Task: estimate the PBEsol result for BNbO4 in F-43m.
Answer: volume of the conventional unit cell (24 atoms) 438.5 Å³

Q: What does PBEsol give for MgZn3Ga2P2N8 in P1?
A: The volume of the conventional unit cell is 170.8 Å³, the number of formula units Z is 1 and the volume per atom is 10.67 Å³.

Q: What does r2SCAN+U give for CoNbF6 in P-1?
A: The volume of the conventional unit cell is 110.6 Å³ and the number of formula units Z is 1.

Q: What does r2SCAN give for Ni15Al4Si in P4/mmm?
A: The volume of the conventional unit cell is 217.0 Å³ and the number of atoms in the cell is 20.

Q: What does PET-OMat-S (machine-learned potential) give for orthorhombic TiNiSi in Pnma?
A: The volume of the conventional unit cell is 158.2 Å³, the number of atoms in the cell is 12 and the volume per atom is 13.18 Å³.

Task: estimate the r2SCAN+D3(BJ) result for Sr3Pt4Ge2 in C2/m.
Answer: volume of the conventional unit cell (Z = 2) 411.4 Å³

Q: What does r2SCAN+SOC give for Y6ZnAg in I4/mmm?
A: The volume of the conventional unit cell is 456.7 Å³, the number of atoms in the cell is 16 and the volume per atom is 28.54 Å³.

Task: estimate the PET-MAD-S 1.6 (machine-learned potential) result for Pb3S2I2 in C2/m.
Answer: volume of the conventional unit cell 501.3 Å³ and number of atoms in the cell 14

Q: What does HSE06+D3 give for CoThCl6 in C2/c?
A: The volume of the conventional unit cell is 779.2 Å³ and the number of atoms in the cell is 32.

Task: estimate the HISS result for ScZrSe3 in P-6c2.
Answer: volume of the conventional unit cell (10 atoms) 240.2 Å³

Task: estimate the PBEsol result for NaCa2BiO in P4/mmm.
Answer: volume of the conventional unit cell 107.1 Å³ and number of atoms in the cell 5

Q: What does r2SCAN give for SrGaN in P4/nmm?
A: The volume of the conventional unit cell is 112.1 Å³ and the number of atoms in the cell is 6.

Task: estimate the MACE-MPA-0 (machine-learned potential) result for LiIrSn2O6 in R3.
Answer: volume of the conventional unit cell (hexagonal axes) 353.7 Å³ and number of formula units Z 3

Q: What does Stillinger-Weber (force field) give for Cd2HgZn2S5 in Cm?
A: The volume of the conventional unit cell (20 atoms) is 455.3 Å³.

Task: estimate the HSE06 result for NaCuMnSe2 in P3m1.
Answer: volume of the conventional unit cell (5 atoms) 107.6 Å³ and volume per atom 21.52 Å³

Q: What does r2SCAN give for Sc3Si5 in P-62m?
A: The volume of the conventional unit cell is 133.6 Å³ and the number of atoms in the cell is 8.

Q: What does PET-MAD-S 1.6 (machine-learned potential) give for Fr4Zn2Cd2SbAs3 in Imm2?
A: The volume of the conventional unit cell is 862.8 Å³ and the number of formula units Z is 2.

Q: What does r2SCAN give for β′-MoO3 in P21/c?
A: The volume of the conventional unit cell (Z = 8) is 429.2 Å³ and the volume per atom is 13.41 Å³.

Task: estimate the SevenNet-l3i5 (machine-learned potential) result for In3Ga3N3PAs2 in P1.
Answer: volume of the conventional unit cell 227.2 Å³ and number of atoms in the cell 12

Task: estimate the r2SCAN+rVV10 result for TiGaPo in P4/nmm.
Answer: volume of the conventional unit cell 125.8 Å³ and number of atoms in the cell 6

Q: What does r2SCAN+rVV10 give for CsCdSb in P-6m2?
A: The volume of the conventional unit cell is 119.1 Å³ and the number of formula units Z is 1.

Task: estimate the r2SCAN result for SmZnTl in P63/mmc.
Answer: volume of the conventional unit cell (Z = 2) 143.1 Å³

Q: What does rVV10 give for ZrW4Se10 in P-3m1?
A: The volume of the conventional unit cell is 331.3 Å³ and the number of formula units Z is 1.

Task: estimate the r2SCANh result for Cu16Zn8Ge7RuS32 in P-4.
Answer: volume of the conventional unit cell 1185 Å³, number of atoms in the cell 64 and volume per atom 18.51 Å³

Task: estimate the LAK result for PbBi in R-3m.
Answer: volume of the conventional unit cell (hexagonal axes, 6 atoms) 209.8 Å³ and volume per atom 34.97 Å³

Q: What does r2SCAN give for W6RuCo in Pm-3?
A: The volume of the conventional unit cell is 120.2 Å³, the number of formula units Z is 1 and the volume per atom is 15.02 Å³.

Q: What does HSEsol give for CaZn15Be16Te32 in I-4m2?
A: The volume of the conventional unit cell (128 atoms) is 3227 Å³.

Q: What does r2SCAN give for Zr2Cd in I4/mmm?
A: The volume of the conventional unit cell is 133.5 Å³ and the number of atoms in the cell is 6.

Q: What does PBE give for ordered Ge0.75Si1.25C in P3m1?
A: The volume of the conventional unit cell is 175.5 Å³ and the number of atoms in the cell is 12.

Q: What does r2SCAN give for Lu2MgZrN4 in I4/mmm?
A: The volume of the conventional unit cell is 199.0 Å³ and the number of atoms in the cell is 16.

Task: estimate the r2SCAN result for MgPt6Cu in Fm-3m.
Answer: volume of the conventional unit cell 473.9 Å³ and number of formula units Z 4

Task: estimate the optB86b-vdW result for Mg2CoZn3 in R-3m.
Answer: volume of the conventional unit cell (hexagonal axes, Z = 3) 269.9 Å³